First-principles data

When Ho2OsGe2 (space group C2/m, #12) is calculated with DFT (r2SCAN), the electronic density of states at the Fermi level N(E_F) is 0.44 per eV per atom.
We ran DFT (r2SCAN) on TiNbP (space group Pnma) and found that its electronic density of states at the Fermi level N(E_F) is 0.35 per eV per atom.
We ran DFT (r2SCAN) on Sc8CoPt2 (space group C2/m) and found that its electronic density of states at the Fermi level N(E_F) is 0.81 per eV per atom.
We ran DFT (r2SCAN) on Sc2Mn5B4 (space group Fmmm, #69) and found that its electronic density of states at the Fermi level N(E_F) is 0.40 per eV per atom.
We ran DFT (r2SCAN) on SrIr6In12 (space group R-3m, #166) and found that its electronic density of states at the Fermi level N(E_F) is 0.35 per eV per atom.